First-principles data

C2H9N4S4P (Cc)
functional: rVV10
avg. 1NN shell distance (S site): 1.868 Å